Simulation summary

At the HSE06 level, AgCO₂ (P2₁/c) shows a high-frequency dielectric constant ε_∞ of 3.45, a n of 1.86, a birefringence magnitude of 0.213, a below-gap reflectance of 0.090 and an electronic polarizability α_e of 5.22 Å³ per formula unit.

At the PET-OMAD-S (machine-learned potential) level, AlAsBiGa (P3m1) (remark: without LO-TO splitting) shows a top zone-centre optical mode of 305 cm^-1.

At the Boltzmann equation in r²SCAN level, ordered Ge₀.₅Si₀.₅B₁₉As₁₉ (P3) (temperature: 300) shows an average relative linewidth ⟨Γ/ω⟩ at room temperature from the r2SCAN phonon Boltzmann equation of 0.04 %.

According to r2SCAN, B₄MgTi (Immm) has a 11 component of the elastic stiffness tensor in Voigt notation of 574 GPa, a 12 component of the elastic stiffness tensor in Voigt notation of 69.0 GPa, a 13 component of the elastic stiffness tensor in Voigt notation of 47.8 GPa, a 22 component of the elastic stiffness tensor in Voigt notation of 531 GPa, a 23 component of the elastic stiffness tensor in Voigt notation of 72.0 GPa and a 33 component of the elastic stiffness tensor in Voigt notation of 377 GPa.

At the r2SCAN level, Au₂CrPd₅ (I4/mmm) shows a lightness (L*) of 81, a CIELAB red-green coordinate a* of 2, a yellowness (b*) of 5 and a C* of 5.

At the r2SCAN level, Ga₃LaNi (I-4m2) shows an enthalpy of formation of -0.59 eV atom⁻¹.

At the r²SCAN+rVV10 with HSE06 band edges level, Mg₂Si(110) (Fm-3m) on RuAl₂(111) (Fddd) shows a band offset VBM(film) − VBM(substrate) of -0.700 eV and a band offset CBM(film) − CBM(substrate) of -0.756 eV.

At the r2SCAN level, the (011) surface of Ba2Zn3Si (Fmmm) shows a surface energy of 0.68 J m⁻².

According to r²SCAN+rVV10, ordered Sr₁.₅Ca₀.₅LaTe₃ (C2/m) has a plasma energy ħω_p of 2.70 eV, a √⟨v_F²⟩ of 4.85 ×10⁵ m/s, a resistivity–mean free path product (ρλ) of 34.1 ×10⁻¹⁶ Ω m², a smallest principal plasma frequency of 2.37 eV, a max. plasma freq. of 2.99 eV and a product of resistivity and electron mean free path along the most favourable axis of 29.1 ×10⁻¹⁶ Ω m².

At the r²SCAN+U level, F₈H₂K₂V (P2₁/c) shows a net magnetic moment μ of 0.08 μB/atom.

According to r²SCAN+U, IrNiO₄ (Cmmm) has a theoretical E_g^SOC of 0.00 eV.

At the r²SCAN+rVV10 level, Ce₂Cl₂Ge (P-3m1) shows a crystal density of 4.90 g/cc.